Calculated properties

## Zn4TeSe3 in P-43m
PET-OMAD-S (machine-learned potential) results
coefficient of linear expansion at 300 K averaged over the three principal axes: 7.722 ×10⁻⁶ K⁻¹
macroscopic Grüneisen parameter at 300 K: 0.814
isobaric heat capacity Cp at T = 300 K: 191.36 J/(mol K)
entropy S at T = 298.15 K: 301.52 J/(mol K)